Simulation summary

When Ti₃MoAs₄ [P3̄m1] is calculated with r²SCAN, the resistivity × MFP, worst axis is 56.5 ×10⁻¹⁶ Ω m².